formula; space group; system; theory; result
(001)-oriented Ta2O5 surface; C2; outermost layer O, subsurface Ta, from the bulk band edges; r2SCAN meta-GGA; valence band maximum below the vacuum level 9.64 eV
Ba3OSe2; P-3m1; -; r2SCAN meta-GGA; atomic volume 30.7 Å3/atom